{"compound": "manganese cobalt gallium nitride Mn2CoGaN", "space_group": "C2/m, no. 12", "method": "r²SCAN", "bulk modulus B_0 [GPa]": 136}
{"compound": "TaOIBrCl", "space_group": "C2/m, no. 12", "method": "r2SCAN+rVV10", "absolute value of the nuclear quadrupole coupling constant of chlorine [MHz]": 14.9, "highest nuclear quadrupole resonance frequency of chlorine [MHz]": 8.18}
{"compound": "Y-Mn-In compound YMn3In9", "space_group": "C2/m, no. 12", "method": "HISS", "computed energy band gap [eV]": 0.00}
{"compound": "V-Rh-Pt-Zn compound VRhPtZn", "space_group": "P4mm, no. 99", "method": "r2SCAN + spin-orbit coupling", "orbital moment of V for c-axis magnetisation [μB]": 0.023, "orbital moment of Rh for c-axis magnetisation [μB]": 0.003, "Rh orbital moment for magnetization along the a axis [μB]": 0.010}
{"compound": "Zn3Sb4O6F6", "space_group": "I-43m, no. 217", "method": "r2SCAN shifted to the HSE06 gap", "refractive index in the long-wavelength limit": 1.86, "ε_inf": 3.45, "n(589 nm)": 1.90, "Abbe number": 31, "threshold energy for direct absorption of 1 per micrometer [eV]": 4.84, "computed energy difference ΔE (absorption onset minus band gap) [eV]": 0.28}
{"compound": "actinium iodide AcI2", "space_group": "I4/mmm, no. 139", "method": "rev-vdW-DF2", "ΔE_f [eV per atom]": -1.43}
{"compound": "Ca2MgCdZr2Ti2O12", "space_group": "P42, no. 77", "method": "r²SCAN", "ΔE_f [eV per atom]": -3.22}
{"compound": "CrB4 (chromium tetraboride)", "space_group": "Pnnm, no. 58", "system": "V_Cr^× defect, at the Cr-rich extreme", "method": "r²SCAN", "formation energy before geometry optimization [eV]": 4.77, "net moment change [μB]": 0.0}